crystal	space group	functional	Hill-averaged shear modulus GH [GPa]	E_Hill [GPa]	stiffness matrix element C11 [GPa]	stiffness matrix element C12 [GPa]	stiffness matrix element C13 [GPa]	stiffness matrix element C33 [GPa]
Ti2GaAl3	R-3m	HSE03	101.3	237.6	256.2	51.48	54.49	253.9